DFT results

| crystal | space group | theory | computed band gap with spin-orbit coupling [eV] |
|---|---|---|---|
| RhIrPt | P4/nmm | r2SCAN | 0.00 |
| Hf2IrCu | Fm-3m | r2SCAN | 0.00 |